Calculated properties

With PBEsol, we obtain for Sr2AlNbO6 in P4/mmm, tetragonal (remark: doubtful) a conduction-band effective mass of 0.40 m₀.

With r²SCAN+rVV10, we obtain for Tl2Ca3F8 in C2/m a conduction-band effective mass of 1.20 m₀.

Calculations on Na2SiMoN4 in I-4 (+3% biaxial strain in the (001) plane) with HSE06 yield a conduction-band effective mass of 0.98 m₀.

Calculations on MgCdZn4Se6 in P3m1, trigonal ([1-100] axis strained uniaxially by -2.25%) with r2SCAN yield a conduction-band effective mass of 0.13 m₀.